DFT results

| formula | space group | theory | remark | result |
|---|---|---|---|---|
| RhCaO3 | C2/m | r2SCAN | the magnetic order is undecided | largest atom-resolved magnetic moment 0.47 μB; magnetization 0.17 T; absolute spin polarisation at the Fermi level 100 %; E(lowest non-FM order) − E(FM) 0.0 meV per magnetic atom |
| BaNaSeF | P4/nmm | r2SCAN+rVV10 | - | volume 24 Å3/atom |